Simulation summary

Compound & Symmetry & Case & Theory & Remark & Result \\
\hline
Cu3GaS4 & I-42m & - & PBEsol+DMFT & - & linear specific heat coefficient γ 13.888 mJ/(mol K²) \\
Hf2RhZn & P4/mmm & (110)-oriented surface, slab thickness = 4.6 Å & PBEsol+DMFT & - & linear specific heat coefficient γ 16.676 mJ/(mol K²) \\
Mg2HfZr9 & P4/mmm & - & r2SCAN meta-GGA & - & ΔE_hull 58 meV atom⁻¹; cohesive energy of the solid 5.04 eV/atom; N(EF) 1.09 per eV per atom; Sommerfeld parameter γ from the bare DOS at EF 30.8 mJ/(mol K²); ρ 6.37 g/cm³; SOC-corrected formation energy 0.041 eV/atom \\
NdIr3B2 & P6/mmm & - & r2SCAN meta-GGA & 4f levels left out & ΔE_hull 31 meV atom⁻¹; N(EF) 0.36 per eV per atom; Sommerfeld parameter γ from the bare DOS at EF 5.04 mJ/(mol K²); ρ 14.99 g/cm³; SOC-corrected formation energy -0.687 eV/atom \\
kojonenite (Pd7SnTe2) & - & - & r2SCAN meta-GGA & - & ΔE_hull 57 meV atom⁻¹; cohesive energy of the solid 4.00 eV/atom; N(EF) 0.46 per eV per atom; Sommerfeld parameter γ from the bare DOS at EF 10.8 mJ/(mol K²); ρ 10.1 g/cm³; SOC-corrected formation energy -0.338 eV/atom \\
SnSbF6 & Fm-3m & - & r2SCAN meta-GGA & - & ΔE_hull 205 meV atom⁻¹; cohesive energy of the solid 3.72 eV/atom; N(EF) 0.23 per eV per atom; Sommerfeld parameter γ from the bare DOS at EF 4.32 mJ/(mol K²); ρ 3.62 g/cm³; SOC-corrected formation energy -2.327 eV/atom \\
nickel disilicide (NiSi2) & I4/mcm & - & PBEsol+DMFT & - & linear specific heat coefficient γ 2.106 mJ/(mol K²) \\
MgPd2In & P4/mmm & - & r2SCAN meta-GGA & - & ΔE_hull 42 meV atom⁻¹; cohesive energy of the solid 3.74 eV/atom; N(EF) 0.36 per eV per atom; Sommerfeld parameter γ from the bare DOS at EF 3.44 mJ/(mol K²); ρ 8.78 g/cm³ \\
Ca2RhSi3 & Fmmm & - & r2SCAN meta-GGA & - & ΔE_hull 77 meV atom⁻¹; cohesive energy of the solid 4.61 eV/atom; N(EF) 0.52 per eV per atom; Sommerfeld parameter γ from the bare DOS at EF 7.44 mJ/(mol K²); ρ 3.57 g/cm³ \\
Cd4ZnTe5 & R3m & - & r2SCAN+rVV10 & - & constant-volume heat capacity at 50 K 128 J/(mol K); constant-volume heat capacity at 100 K 201 J/(mol K); constant-volume heat capacity at 200 K 235 J/(mol K); constant-volume heat capacity at 298 K 243 J/(mol K); constant-volume heat capacity at 600 K 248 J/(mol K); constant-volume heat capacity at 1000 K 249 J/(mol K) \\
TaNi & Pmma & - & PBEsol+DMFT & - & linear specific heat coefficient γ 6.676 mJ/(mol K²) \\
rock-salt SnAs & Fm-3m & - & PET-OMAD-S (machine-learned potential) & - & average linear thermal expansion coefficient at 300 K 18.85 ×10⁻⁶ K⁻¹; mean Gruneisen parameter ⟨γ⟩ (300 K) 2.252; molar heat capacity at constant pressure and 300 K 50.64 J/(mol K); entropy at 298.15 K 86.56 J/(mol K) \\